DFT results

1. perovskite potassium nickel trifluoride: vdW-DF3-opt2 spin moment of Ni 1.51 μB; vs observed: ordered moment = 2.2 μB (cubic, for Ni, 4.2 K)